Simulation summary

| Compound | Space group | Method | Result |
|---|---|---|---|
| Na$_{3}$YF$_{8}$ | Immm | r²SCAN | energy above the hull (EAH) 77 meV per atom; cohesive energy per atom 4.12 eV per atom; N(E$_{F}$) 0.17 per eV per atom; γ$_{band}$ 4.9 mJ/(mol K²); theoretical density 3.31 g/cm³ |
| rubidium bisulfide (RbSH) | P2$_{1}$/m | r2SCAN+rVV10 | S$_{vib}$(50 K) 19.8 J/(mol K); S$_{vib}$(100 K) 45.6 J/(mol K); S$_{vib}$(200 K) 81.9 J/(mol K); S$_{vib}$(298 K) 105.9 J/(mol K); S$_{vib}$(600 K) 150.6 J/(mol K); S$_{vib}$(1000 K) 185.1 J/(mol K) |
| TiNi2Zn3 | Fd-3m | r²SCAN | energy above the hull (EAH) 57 meV per atom; cohesive energy per atom 3.33 eV per atom; N(E$_{F}$) 0.37 per eV per atom; γ$_{band}$ 5.28 mJ/(mol K²); theoretical density 7.45 g/cm³ |
| NbNi$_{2}$ | Immm | PBEsol+DMFT | linear specific heat coefficient γ 6.564 mJ/(mol K²) |
| GdV(PO4)2 | C2 | r2SCAN+U | S$_{vib}$(50 K) 12 J/(mol K); S$_{vib}$(100 K) 48 J/(mol K); S$_{vib}$(200 K) 126 J/(mol K); S$_{vib}$(298 K) 196 J/(mol K); S$_{vib}$(600 K) 356 J/(mol K); S$_{vib}$(1000 K) 496 J/(mol K) |
| BaGaAlSe$_{4}$ | P4/nbm | r2SCAN+rVV10 | Cv (T = 50 K) 65.1 J/(mol K); Cv (T = 100 K) 114.8 J/(mol K); Cv (T = 200 K) 151.9 J/(mol K); Cv (T = 298 K) 163.1 J/(mol K); Cv (T = 600 K) 171.5 J/(mol K); Cv (T = 1000 K) 173.6 J/(mol K) |
| Co$_{6}$NiPt$_{5}$ | Immm | r²SCAN | energy above the hull (EAH) 19 meV per atom; cohesive energy per atom 5.23 eV per atom; N(E$_{F}$) 0.65 per eV per atom; γ$_{band}$ 18.4 mJ/(mol K²); theoretical density 14.83 g/cm³; formation energy with SOC -0.105 eV per atom |
| AgZn$_{3}$Ga | Cmcm | r²SCAN | energy above the hull (EAH) 54 meV per atom; cohesive energy per atom 2.00 eV per atom; N(E$_{F}$) 0.20 per eV per atom; γ$_{band}$ 2.35 mJ/(mol K²); theoretical density 7.92 g/cm³ |